Calculated properties

With r2SCAN, we obtain for ScSr2AsO6 (Fm-3m, No. 225) a distance to the next valence band of 0.00 eV.